Calculated properties

Task: estimate the r2SCAN+rVV10 result for K3Mg2PaSe6 in C2/m.
Answer: volume of the unit cell (Z = 2) 643.9 Å³

Task: estimate the PET-OMat-S+D3(BJ) (machine-learned potential) result for Sc$_{2}$InN$_{3}$ in #164.
Answer: unit-cell volume 70.27 Å³ and number of formula units Z 1

Task: estimate the r²SCAN result for Cs2Rh2SeS3 in Cm.
Answer: cell volume V 371.7 Å³, number of atoms in the cell 16 and volume per atom 23.23 Å³

Task: estimate the r²SCAN result for InVO$_{4}$ in #88.
Answer: cell volume V (24 atoms) 262.6 Å³